When M'-GdTaO4 is calculated with r²SCAN (remark: other calculations of this phase find no net moment), the net moment is 7.00 μB/formula unit.
When cubic CaCNi3 in #221 is calculated with DFT-LDA, the magnetic moment per formula unit is 0.00 μB.
We ran GGA-PBEsol on rhombohedral MnZnO3 in #155 and found that its total magnetic moment per formula unit is 0.00 μB.
When Y6In3O2 in I4/mmm is calculated with r²SCAN+rVV10, the total spin moment is 0.00 μB/formula unit.
We ran r²SCAN+rVV10 on orthorhombic Cs3AuPbGe3 in #31 and found that its total spin moment is 0.00 μB per formula unit.
When monoclinic Mg2CrI6 in #12 is calculated with r²SCAN+rVV10, the net magnetic moment is 0.00 μB per formula unit.
We ran r²SCAN+U on tetragonal Ca3Fe2Hf2SiO12 in #142 and found that its magnetic moment is 0.00 μB per formula unit.
When Fe3Ir2Ni5 in P3m1 is calculated with r²SCAN (remark: another spin order may be lower), the magnetic moment is 12.73 μB/formula unit.
When orthorhombic TlCu2TaS4 in #40 is calculated with r²SCAN, the total magnetic moment per formula unit is 0.00 μB.
We ran HSE on ZrGe7O16 in Immm and found that its magnetic moment is 0.00 μB per formula unit.
We ran r²SCAN on orthorhombic CoNi2Rh in #25 and found that its net magnetic moment is 4.37 μB/formula unit.
We ran r²SCAN on monoclinic CoRuNi2 in #6 (remark: another spin order may be lower) and found that its magnetic moment is 3.55 μB/formula unit.
When KSr2BiTe4 in P4/mmm is calculated with r²SCAN, the magnetic moment is 0.00 μB per formula unit.
When orthorhombic K2GdIn7 in #63 is calculated with PBE+U (remark: another spin order may be lower), the total magnetic moment is 7.37 μB per formula unit.
We ran r²SCAN on monoclinic HfSi5N8 in #12 and found that its magnetic moment per formula unit is 0.00 μB.
When cubic SrCaFeNbO6 in #216 is calculated with AM05 (remark: not the ground state), the total spin moment is 4.65 μB per formula unit.